Simulation summary

Crystal  Space group  Case  Method  Remark  Result
Na$_3$Mn$_2$BiO$_6$  C2  biaxial ε$_∥$ = +1.5%, (001) plane  DD-r2SCANH  -  net spin moment 0.00 μ_B/atom
Sc$_3$Zr$_2$N$_4$  C2/m  -  DFT-r2SCAN  -  ε$_2$^inter(0.5 eV) 42; ε$_2$^inter(0.75 eV) 31; ε$_2$^inter(1 eV) 25; ε$_2$^inter(1.25 eV) 19; ε$_2$^inter(1.5 eV) 15; ε$_2$^inter(2 eV) 12
Sc$_3$Hf$_3$MnSb$_2$  P$\bar{6}$2m  -  DFT-r2SCAN  -  resistivity × MFP, worst axis 41.6 ×10⁻¹⁶ Ω m²; transport spin polarization P$_t$ 32 %
Ba(NO$_3$)Cl  Pnma  -  DFT-r2SCAN  -  bulk elastic modulus 36 GPa
Cu$_2$CdGeTe$_2$Se$_2$  Fmm2  vacancy on the Ge sublattice  r2SCAN+rVV10 with HSE06 band edges  -  no. of unpaired e⁻ (charge -2) 2; no. of unpaired e⁻ (charge -3) 1
TiPdAg  P4/nmm  -  DFT-r2SCAN  -  ε$_2$^inter(3 eV) 7.9; ε$_2$^inter(5 eV) 6.6
PoO(TeO3)  Pca21  -  r2SCAN+rVV10  -  mass per unit volume 7.39 g/cm³; energy above the convex hull of competing phases 20 meV/atom; cohesive energy per atom 3.85 eV/atom
CaYGe2  Amm2  -  DFT-r2SCAN  -  Ge–Ge nearest-neighbor distance 2.62 Å; shortest Ca–Ge bond length 3.00 Å; shortest Y–Ge bond length 3.02 Å
Ca$_3$VO$_4$  P2/c  -  HISS  -  volume per atom 12.6 A^3/atom
a-In$_2$O$_3$–SiO$_2$ (90.5 mol% In$_2$O$_3$, 9.5 mol% SiO$_2$)  -  -  r2SCAN+rVV10  a learned potential made the glass  specific heat capacity in the harmonic approximation at 100 K 0.167 J g⁻¹ K⁻¹; specific heat capacity in the harmonic approximation at 150 K 0.241 J g⁻¹ K⁻¹; specific heat capacity in the harmonic approximation at 200 K 0.297 J g⁻¹ K⁻¹; specific heat capacity in the harmonic approximation at 250 K 0.338 J g⁻¹ K⁻¹; specific heat capacity in the harmonic approximation at 300 K 0.367 J g⁻¹ K⁻¹; specific heat capacity in the harmonic approximation at 400 K 0.403 J g⁻¹ K⁻¹
Fe2O3  Pna21  -  r2SCAN+U  -  P$_s$ 20.2 μC/cm²; barrier height for polarisation switching, upper bound 16.1 meV/atom; upper bound on the polar well depth 16.1 meV/atom; upper bound on the ideal switching field 18.6 MV/cm; E$_{nonpolar}$ − E$_{polar}$ 16.1 meV/atom
Ca5V3O12F  P-1  -  DFT-r2SCAN  -  mean on-site force constant Φ$_{ii}$ of Ca 111 N/m; mean on-site force constant Φ$_{ii}$ of V 844 N/m; mean on-site force constant Φ$_{ii}$ of O 241 N/m; mean on-site force constant Φ$_{ii}$ of F 65 N/m